[DFT (r2SCAN)] Ba3Pd7Ge4 in C2/m: plasma energy = 2.36 eV, rms electron group velocity at EF = 2.95 ×10⁵ m/s, ρλ = 29.5 ×10⁻¹⁶ Ω m², lowest plasma frequency ωp = 1.44 eV, ωp,max = 3.00 eV, ρ × λ (best axis) = 20.2 ×10⁻¹⁶ Ω m²
[r2SCAN+rVV10] Cu2Se in C2/m: plasma energy = 1.84 eV, rms electron group velocity at EF = 3.95 ×10⁵ m/s, ρλ = 60.3 ×10⁻¹⁶ Ω m², lowest plasma frequency ωp = 1.16 eV, ωp,max = 2.24 eV, ρ × λ (best axis) = 40.2 ×10⁻¹⁶ Ω m²
[DFT (r2SCAN)] HfCrZn11 in C2/m: plasma energy = 3.26 eV, rms electron group velocity at EF = 4.90 ×10⁵ m/s, ρλ = 25.1 ×10⁻¹⁶ Ω m², lowest plasma frequency ωp = 2.82 eV, ωp,max = 3.70 eV, ρ × λ (best axis) = 20.4 ×10⁻¹⁶ Ω m²
[DFT (r2SCAN)] Ca6Pt5 in Immm: plasma energy = 3.30 eV, rms electron group velocity at EF = 5.96 ×10⁵ m/s, ρλ = 28.7 ×10⁻¹⁶ Ω m², lowest plasma frequency ωp = 3.21 eV, ωp,max = 3.41 eV, ρ × λ (best axis) = 26.1 ×10⁻¹⁶ Ω m²